First-principles data

## AgAlGe2Se4 (#14)
r²SCAN+rVV10 results
unit cell volume: 776.3 Å³
number of formula units Z: 4

## TiPt3SSe7 (#6)
PBE+D3(BJ) results
remark: doubtful: it relaxed to a cell whose proportions differ from the given one's by over 8%
unit cell volume: 240.6 Å³
number of atoms in the cell: 12

## Ge2Ga2S5 (#164)
vdW-DF-C09 results
unit cell volume: 171.6 Å³
number of atoms in the cell: 9

## Ag2Al2SeS3 (#5)
DFT (PBEsol) results
unit cell volume: 343.2 Å³
number of formula units Z: 2

## Co5Pd3 (#6)
DFT (PBEsol) results
unit cell volume: 97.20 Å³
number of formula units Z: 1

## Li2AgCd (F-43m)
PBEsol+D3(BJ) results
unit cell volume: 253.4 Å³
number of atoms in the cell: 16
volume per atom: 15.84 Å³

## V4Se7S (P3m1)
rVV10 results
unit cell volume: 246.0 Å³
number of atoms in the cell: 12
volume per atom: 20.50 Å³

## fluorite-type magnesium fluoride
r2SCAN meta-GGA results
unit cell volume: 117.9 Å³
number of formula units Z: 4

## Pd4NiCu3 (P4/mmm)
DFT-LDA results
unit cell volume: 99.98 Å³
number of formula units Z: 1
volume per atom: 12.50 Å³

## FeNiZnPb (#99)
PET-OMat-S (machine-learned potential) results
unit cell volume (Z = 1): 64.14 Å³
volume per atom: 16.03 Å³

## Fe3Ir (#71)
r2SCAN meta-GGA results
unit cell volume (Z = 2): 101.6 Å³

## Ni3CdGe4O8 (#6)
DFT (PBE) results
remark: not the ground state
unit cell volume: 228.7 Å³
number of formula units Z: 1

## GeIr2Se5 (#10)
r²SCAN+rVV10 results
unit cell volume (16 atoms): 341.4 Å³

## LuScIn (#194)
r2SCAN meta-GGA results
unit cell volume (6 atoms): 146.6 Å³

## calcium oxide (CaO) (#216)
rigid-ion Morse (force field) results
unit cell volume: 148.6 Å³
number of formula units Z: 4

## europium ditelluride (EuTe2) (#129)
r²SCAN+rVV10 results
unit cell volume (6 atoms): 185.2 Å³
volume per atom: 30.86 Å³

## violet tungsten oxide (W18O49) (#10)
DFT (PBEsol) results
unit cell volume: 881.5 Å³
number of formula units Z: 1
volume per atom: 13.16 Å³

## CeNi2Al5 (#71)
r2SCAN meta-GGA results
unit cell volume (16 atoms): 266.2 Å³

## xenon (Xe) (#225)
DFT-LDA results
unit cell volume (4 atoms): 197.2 Å³

## CsNiAs (#2)
DFT (PBEsol) results
unit cell volume: 173.7 Å³
number of atoms in the cell: 6

## KMnWBr6 (#8)
r²SCAN+U+rVV10 results
unit cell volume: 1146 Å³
number of formula units Z: 4

## KZnPS4 (#11)
r²SCAN+rVV10 results
unit cell volume (Z = 2): 337.4 Å³

## MgCd3S2Se2 (R3m)
optB86b-vdW results
unit cell volume (hexagonal axes): 635.7 Å³
number of formula units Z: 3
volume per atom: 26.49 Å³

## ScFe3Si2 (#191)
r2SCAN meta-GGA results
unit cell volume (Z = 1): 80.58 Å³
volume per atom: 13.43 Å³